Simulation summary

Formula	Space group	System	experiment	Method	Remark	Result
(11-20)-oriented Co4Pt2Cu surface	R-3m, No. 166	3.9 Å slab	-	PET-OMat-S (machine-learned potential)	-	surface energy 2.07 J/m²
Ba2Au3As	Fmmm, No. 69	-	-	r²SCAN	-	bulk modulus 54 GPa
Cu–F-terminated diamond (110) interface	-	-	-	r2SCAN with HSE06 band edges	this method failed its lab check	electron barrier 0.90 eV; hole barrier 4.40 eV
HfMnSi	Pnma, No. 62	-	-	PBEsol+DMFT at 600 K with a fixed double counting, paramagnetic	-	paramagnet's gap by DMFT 0.0 eV; largest instantaneous local moment along one axis by DMFT 2.67 μB; paramagnet's largest lasting local moment along one axis by DMFT 1.97 μB
Hf2TiNi2Pd2As4	Pm	-	-	r²SCAN	-	vibrational free energy (50 K) 31 meV/atom; vibrational free energy (100 K) 27 meV/atom; vibrational free energy (200 K) 9 meV/atom; vibrational free energy (298 K) -21 meV/atom; vibrational free energy (600 K) -154 meV/atom; vibrational free energy (1000 K) -390 meV/atom
ZnMgS2	P4/mmm	-	-	PET-OMAD-S (machine-learned potential)	-	formation energy -1.02 eV per atom
La2PdPt3Ga4	P-4m2	-	-	r²SCAN	-	width of hyperbolic range 0.00 eV; mean interband ε2 from 800 to 2500 nm 42
Be2Ge2AsP3	C2	-	-	r2SCAN+SOC	The undoped crystal's own electrons and holes change the coefficient by 10 μV/K or more up to 10¹⁸ per cm³ at 900 K, and the second set's often at heavier doping and lower temperature too. Those values hang on the gap, and on giving electrons and holes the same relaxation time. r2SCAN usually makes a gap too narrow. HSE06 gives these bands a gap of 1.44 eV	undoped conductivity over relaxation time (600 K) 0.00031 ×10¹⁸ per Ω m s; undoped conductivity over relaxation time (900 K) 0.016 ×10¹⁸ per Ω m s
Sr2TmTaO6	P2_1/c, No. 14	-	-	r²SCAN	-	elastic constant (C11) 259 GPa; elastic constant (C12) 118 GPa; elastic constant (C13) 96.6 GPa; elastic constant (C22) 262 GPa; elastic constant (C23) 85.2 GPa; elastic constant (C33) 287 GPa
Ba2NpO5	C2/c, No. 15	-	-	r2SCAN+U	-	energy above hull 0.0 meV/atom; density 6.81 g/cm³
HfTi2O6	Pbcn	-	-	r2SCAN+rVV10	-	volume 10.4 Å³ per atom
RhPtZnIn	F-43m, No. 216	-	-	r²SCAN	-	electrons per atom (filled shells, Rh 4d) 8.6; band centre from the Fermi level (filled shells, Rh 4d) -2.47 eV; electrons per atom (filled shells, Pt 5d) 9.2; band centre from the Fermi level (filled shells, Pt 5d) -3.81 eV; electrons per atom (filled shells, Zn 3d) 10; band centre from the Fermi level (filled shells, Zn 3d) -7.63 eV
RbNaMnCl6	P312, No. 149	-	-	r2SCAN+U+rVV10	-	mean electron effective mass 9.70 electron masses
AlF3 (01-12)/tetragonal ZrO2 (100)	-	-	-	r2SCAN+rVV10	-	work of separation 0.543 J/m²; shortest distance across 2.22 Å; interface dipole -0.757 eV
Ba2Ga2O5	Pbca, No. 61	-	-	r²SCAN	-	free path beyond which half of the heat is carried at 300 K by the Boltzmann equation in r2SCAN 27.3 nm; share of the heat-carrying phonons' scattering that is by four-phonon collisions at 300 K by the Boltzmann equation in r2SCAN 10.2 %
CsGaThS4	P2_1/m, No. 11	-	-	r2SCAN+rVV10	-	energy above hull 43 meV/atom; cohesive energy 4.90 eV/atom; density 4.83 g/cm³; formation energy with spin-orbit coupling -1.688 eV/atom
Na4MgSi2Te6	C2	-	-	r2SCAN+rVV10	-	gap slope with pressure -9.8 meV/GPa; calculated gap slope with log volume 0.25 eV; calculated least direct gap slope with log volume 0.27 eV; hydrostatic bulk modulus 25.9 GPa
RuPd3Si3Ge	Pm, No. 6	-	-	PET-MAD-S 1.6 (machine-learned potential)	-	shear modulus (Hill average) 63.29 GPa; Young's modulus (Hill average) 166.0 GPa; highest zone-centre vibration of the computed cell 376.7 cm⁻¹; energy of mixing from RuPd3Ge4 and RuPd3Si4 in the Pm structure 20.68 meV/atom; Poisson's ratio (Hill average) 0.311; longitudinal speed of sound in a polycrystal 5.323 km/s
Ca4RhZn	C2/c, No. 15	-	-	r²SCAN	-	formation energy -0.27 eV per atom
ZrTa2W	P4/mmm, No. 123	-	-	r²SCAN	-	field gradient Vzz (Zr) -3.18 ×10²¹ V/m²; field gradient's asymmetry (Zr) 0.00; quadrupole coupling size (Zr) 13.5 MHz; highest NQR line (Zr) 4.05 MHz; field gradient Vzz (Ta) 7.21 ×10²¹ V/m²; field gradient's asymmetry (Ta) 0.00
CeTbSe3	Pnma, No. 62	-	-	HSE	4f levels left out	calculated least direct gap 1.06 eV
NiGeTaO6	P42nm	-	-	r2SCAN+U and HSE06	signs depend on the cell's orientation	piezoelectric stress coefficient (e15) 0.49 C/m²; piezoelectric stress coefficient (e31) 0.19 C/m²; piezoelectric stress coefficient (e33) 0.13 C/m²
Mo3Al5	Fmm2, No. 42	in the Ti3Al5 lattice	-	AM05	-	density of states within about 0.2 eV of the Fermi level 0.516 states/eV per atom
CsRb2BiF6	R3, No. 146	+1% biaxial (0001) strain at constant perpendicular cell length	-	GGA-PBEsol	-	energy relative to the unstrained cell 0.990 meV/atom; mean in-plane stress, positive in tension 0.659 GPa
Zn3MoO6	R3, No. 146	-	-	r2SCAN+U	-	formation energy -1.75 eV per atom
V4Mo2O13	P1, No. 1	-	-	r2SCAN+U	-	volume 12.4 Å³ per atom
Cu2AlS3	Imm2, No. 44	-	-	r²SCAN	-	plasma energy (a) 3.1 eV; plasma energy (b) 2.1 eV; plasma energy (c) 2.3 eV
BaNd2NiO5	Immm	(010) surface, ending in 2 O over BaNd2NiO, from the bulk band edges	-	r2SCAN+U	4f levels left out	surface electron affinity 2.82 eV
Na2MnSnS4	I-4	+3% biaxial strain in the (001) plane, other dimensions held	unstrained NaSn0.5Mn0.5S2 (alloy, trigonal, R-3m): band gap = 0.7 eV	HSE	-	calculated band gap 2.97 eV
TaNi6Ga	P4/mmm, No. 123	-	-	r²SCAN	-	formation energy -0.34 eV per atom
Na3NpCl6	R-3, No. 148	-	-	r2SCAN+U	-	magnetisation 0.17 T
BaSr3O4	Cmmm	-	-	HSE	-	formation energy -2.69 eV per atom